DFT-PBE run on cubic AuHgPd2 (Fm-3m) finished: volume of the unit cell = 277.0 Å³, number of atoms in the cell = 16
DFT-r2SCAN run on orthorhombic GeIrRh (Pnma) finished: volume of the unit cell (12 atoms) = 169.6 Å³
MACE-MPA-0 (machine-learned potential) run on trigonal OTiZr (P3m1) finished: volume of the unit cell = 42.81 Å³, number of atoms in the cell = 3, volume per atom = 14.27 Å³
TM run on cubic CuNi4Y (F-43m) finished: volume of the unit cell = 311.5 Å³, number of formula units Z = 4